r2SCAN+rVV10 predicts that tetragonal AmCs2Cl6 (space group I4/mmm, tetragonal) has an effective density of valence states at 300 K of 4.2e+19 per cm³, a distance to the next valence band of its spin of 0.50 eV and a distance to the valence top of the other spin of 0.88 eV.
r2SCAN+rVV10 predicts that CsKNpS3 (space group C2/c) has an effective density of valence states at 300 K of 2.4e+20 per cm³, a distance to the next valence band of its spin of 0.00 eV and a distance to the valence top of the other spin of 0.69 eV.
r2SCAN+U gives rhombohedral InNi2SbO6 (space group R3, rhombohedral) an effective density of valence states at 300 K of 1.3e+21 per cm³, a distance to the next valence band of its spin of 0.00 eV and a distance to the valence top of the other spin of 0.05 eV.
r2SCAN gives tetragonal RhLi2F6 (space group P4_2/mnm, tetragonal) an effective density of valence states at 300 K of 4.8e+20 per cm³, a distance to the next valence band of its spin of 0.00 eV and a distance to the valence top of the other spin of 0.36 eV.